First-principles data

| Crystal | Functional | Result |
|---|---|---|
| Sn(100)/InGaAs2(100) [zincblende (110)] stack | r²SCAN+rVV10 | d_min (film–substrate) 2.72 Å; interfacial dipole shift -0.469 eV |
| Pd(100)/Ag3AsS3(11-20) stack | r²SCAN+rVV10 | d_min (film–substrate) 2.25 Å; interfacial dipole shift 0.05 eV |
| ScAl3(100)/NaN3(01-12) stack | r²SCAN+rVV10 | d_min (film–substrate) 2.27 Å; interfacial dipole shift 1.73 eV |
| Nb(110)/cubic C(110) stack | r²SCAN+rVV10 | d_min (film–substrate) 2.06 Å |
| Co2Si(101)/AlSb(111)A stack, fit 3 | r²SCAN+rVV10 | d_min (film–substrate) 2.31 Å; interfacial dipole shift 0.883 eV |
| Im-3m W(110) on R-3m NaErS2(10-14) | r²SCAN+rVV10 | d_min (film–substrate) 2.55 Å; interfacial dipole shift 1.83 eV |
| Pd(100)/AlSb(100) stack | r²SCAN+rVV10 | d_min (film–substrate) 2.36 Å; interfacial dipole shift -0.03 eV |
| FeRh(100)/SiO2(001) (I-42d) stack | r²SCAN+rVV10 | d_min (film–substrate) 1.92 Å; interfacial dipole shift -2.65 eV |
| Zr9S2(110)/KTaO3(110) stack | r²SCAN+rVV10 | d_min (film–substrate) 2.07 Å; interfacial dipole shift -0.35 eV |
| ZrSi2(010)/AlN(11-20) stack | r²SCAN+rVV10 | d_min (film–substrate) 2.18 Å |
| PdCoO2(01-12)/SrBi2O4(100) stack | r²SCAN+rVV10 | d_min (film–substrate) 1.94 Å; interfacial dipole shift 2.29 eV |
| MoSi2(001)/Sr3GeO(010) stack | r²SCAN+rVV10 | d_min (film–substrate) 1.67 Å |
| Fm-3m YSb(100) on P63/mmc BaAgP(10-10) | r²SCAN+rVV10 | d_min (film–substrate) 2.89 Å; interfacial dipole shift 0.352 eV |
| Pt(111)/rhombohedral Al2O3(0001) stack | r²SCAN+rVV10 | d_min (film–substrate) 2.48 Å; interfacial dipole shift 1.56 eV |
| Ag(111)/BeS(110) stack | r²SCAN+rVV10 | d_min (film–substrate) 2.62 Å; interfacial dipole shift 0.0602 eV |
| I-42d MgGeAs2(001) on I-42d CdSnAs2(100) | r²SCAN+rVV10 | closest approach of atoms across the junction 2.39 Å |
| TiSi2(010) (Cmcm)/WN(10-12) stack | r²SCAN+rVV10 | d_min (film–substrate) 2.46 Å |
| Pt3Te4(0001)/La4O4Se3(100) stack | r²SCAN+rVV10 | d_min (film–substrate) 3.17 Å; interfacial dipole shift 0.670 eV |
| WSi2(101)/Se(10-10) stack | r²SCAN+rVV10 | d_min (film–substrate) 2.30 Å; interfacial dipole shift 1.07 eV |
| Co2FeAl(111)/BaMg2Sb2(0001) stack | r²SCAN+rVV10 | d_min (film–substrate) 2.49 Å; interfacial dipole shift 0.802 eV |
| R32 Ni3S2(10-11) on Fm-3m YN(100) | r²SCAN+rVV10 | d_min (film–substrate) 1.89 Å; interfacial dipole shift 1.48 eV |
| Pt3Ge2(100)/BeSe(110) stack, fit 3 | r²SCAN+rVV10 | d_min (film–substrate) 2.29 Å; interfacial dipole shift 0.337 eV |
| C2/m MgV2O6(001) on P3221 SiO2(01-11) | r²SCAN+rVV10 | d_min (film–substrate) 1.63 Å |
| I-42m Cu2CdSiTe4(001) on Fd-3m C(100) | r²SCAN+rVV10 | d_min (film–substrate) 1.93 Å |
| Na(100)/KNdTe2(10-14) stack | r²SCAN+rVV10 | d_min (film–substrate) 3.06 Å; interfacial dipole shift -0.496 eV |
| RuAl(110)/Sr2GeSe4(010) stack | r²SCAN+rVV10 | d_min (film–substrate) 2.43 Å; interfacial dipole shift 1.73 eV |
| Pd2Si(10-10)/Cu2HgSiSe4(110) stack | r²SCAN+rVV10 | d_min (film–substrate) 2.41 Å; interfacial dipole shift 0.00 eV |
| Ag2F(01-11)/hexagonal ZnS(10-10) stack | r²SCAN+rVV10 | d_min (film–substrate) 1.96 Å; interfacial dipole shift -0.678 eV |
| LaP(100)/SiO2(001) (I-42d) stack | r²SCAN+rVV10 | d_min (film–substrate) 2.14 Å |
| SiO2(100) (P41212)/rhombohedral BaTiO3(11-20) stack | r²SCAN+rVV10 | d_min (film–substrate) 1.60 Å |
| Fm-3m Au(111) on P21/c TaON(100) | r²SCAN+rVV10 | d_min (film–substrate) 2.24 Å; interfacial dipole shift -0.165 eV |
| WC(10-10)/CaCN2(01-12) stack | r²SCAN+rVV10 | d_min (film–substrate) 1.48 Å; interfacial dipole shift 1.68 eV |